First-principles data

DFT-LDA predicts that Ge1 Na2 Pb1 Se4 (Cm) has a conventional cell volume of 378.1 Å³ and a number of formula units Z of 2.
GGA-PBEsol gives Sc4In4Te7Se (R3m) a cell volume (hexagonal axes) of 1374 Å³, a number of atoms in the cell of 48 and a volume per atom of 28.62 Å³.
MACE-MPA-0 (machine-learned potential) gives Cu2InAlO4 (P2/m) a conventional cell volume of 98.17 Å³, a number of atoms in the cell of 8 and a volume per atom of 12.27 Å³.
MACE-MPA-0 (machine-learned potential) predicts that Na3CdH5 (I4/mcm) has a unit-cell volume of 518.0 Å³ and a number of formula units Z of 4.
GGA-PBE predicts that Pb2 S3 Sn1 (P2_1/m) has a volume of the unit cell of 317.8 Å³ and a number of atoms in the cell of 12.
r²SCAN gives AlGeO3 (C2/m) a unit-cell volume of 212.2 Å³ and a number of atoms in the cell of 20.
GGA-PBEsol predicts that As2 Pb1 Rb2 (Ibam) has a conventional cell volume of 747.7 Å³, a number of atoms in the cell of 20 and a volume per atom of 37.38 Å³.
WC predicts that Al2 Ga1 In1 O6 (R3) has a unit-cell volume (hexagonal axes, 30 atoms) of 297.7 Å³ and a volume per atom of 9.923 Å³.
r2SCAN+rVV10 gives Al2 O1 Sc4 (I4/mmm) a unit cell volume (Z = 2) of 269.6 Å³.
r²SCAN gives Ba3 Ca2 O12 Sr1 W2 (P1) a cell volume of 292.0 Å³ and a number of formula units Z of 1.
BEEF-vdW predicts that fcc Cs has a cell volume V (4 atoms) of 492.1 Å³.
GGA-PBEsol predicts that C3 Si2 (R3m) has a unit-cell volume (hexagonal axes) of 290.5 Å³ and a number of atoms in the cell of 30.
r²SCAN gives Si4 Y2 Zr3 (P4_12_12) a unit-cell volume of 726.8 Å³, a number of formula units Z of 4 and a volume per atom of 20.19 Å³.
HSE gives Cu4In2SnSb (Pm) a conventional cell volume (8 atoms) of 146.9 Å³.
r2SCAN-L gives RbLiTlSb (R3m) a unit cell volume (hexagonal axes) of 409.6 Å³, a number of formula units Z of 3 and a volume per atom of 34.14 Å³.
r2SCAN+rVV10 predicts that RbBCl4 (I41/a) has a volume of the conventional unit cell of 635.0 Å³ and a number of atoms in the cell of 24.
r²SCAN predicts that Sr4Bi3 (I-43d) has a cell volume V of 1052 Å³ and a number of atoms in the cell of 28.
PET-MAD-S 1.6 (machine-learned potential) predicts that baddeleyite-type TiO2 has a cell volume of 118.0 Å³ and a number of atoms in the cell of 12.
HSE gives N3 Nb2 Ti2 (I4/mmm) a unit cell volume of 156.1 Å³ and a number of atoms in the cell of 14.
r2SCAN+rVV10 predicts that Cs1 Ge2 Pd1 Rb1 (P4_2/mcm) has a unit-cell volume (Z = 4) of 707.2 Å³.
rev-vdW-DF2 gives P1 Se2 V2 (R-3m) a volume of the conventional unit cell (hexagonal axes) of 262.4 Å³ and a number of formula units Z of 3.
DFT-LDA predicts that N1 W1 (Pm-3m) has a cell volume of 67.68 Å³, a number of atoms in the cell of 6 and a volume per atom of 11.28 Å³.
r²SCAN gives Bi1 Sc3 (P6_3/mmc) a cell volume of 188.8 Å³ and a number of atoms in the cell of 8.
r²SCAN predicts that Al2 C2 Mo3 Ti1 (P3m1) has a volume of the unit cell (Z = 1) of 106.3 Å³ and a volume per atom of 13.29 Å³.